Ce3Ni4Si4 (space group Immm) by r²SCAN -> ⟨V_Bader⟩(Ce) 19.5 Å^3, ⟨V_Bader⟩(Ni) 15.3 Å^3, ⟨V_Bader⟩(Si) 17.3 Å^3
Pb₃Mg₃(TeO₆)(PO₄)₂ (space group No. 150) by r²SCAN -> ⟨V_Bader⟩(Pb) 23.1 Å^3, ⟨V_Bader⟩(Mg) 5.0 Å^3, ⟨V_Bader⟩(P) 2.9 Å^3, ⟨V_Bader⟩(Te) 8.3 Å^3, ⟨V_Bader⟩(O) 15.9 Å^3
sibirskite (CaBO₂(OH)), p-type carriers by r2SCAN + spin-orbit coupling -> thermopower at 900 K for a doping level of 1e+18 cm⁻³ 824 uV/K, thermopower at 900 K for a doping level of 1e+19 cm⁻³ 626 uV/K, thermopower at 900 K for a doping level of 1e+20 cm⁻³ 427 uV/K, thermopower at 900 K for a doping level of 1e+21 cm⁻³ 228 uV/K
(110)-oriented HgZnSe₂ surface (space group No. 122), 8.3 Å thin film by HSE06 -> calculated band-gap energy 1.92 eV
FePd₂Pt₃ (space group No. 65) by r²SCAN -> magnetic moment 0.85 μB/atom
melilite-type La₂Be₂GeO₇ by r²SCAN -> V_zz(La) -18.0 ×10²¹ V/m², asymmetry parameter η of the La EFG tensor 0.10, absolute value of eQV_zz/h at the lanthanum nucleus 89.8 MHz, maximum lanthanum nuclear quadrupole resonance (NQR) frequency 19.2 MHz, V_zz(Be) -0.47 ×10²¹ V/m², asymmetry parameter η of the Be EFG tensor 0.59
GaMo2ReO8 (space group Cm) by r²SCAN -> shear modulus G 117 GPa, elastic modulus (E) 295 GPa
MnFe₂CoNi (space group No. 42), [010] axis strained uniaxially by +1% by GGA-PBEsol -> lattice parameter along the a axis 2.804 Å, lattice parameter b 3.902 Å, lattice parameter c 19.57 Å, mass density 8.818 g/cc, mean nearest-neighbour (NN) spacing 2.400 Å, shortest Fe–neighbor distance in the first coordination shell 2.396 Å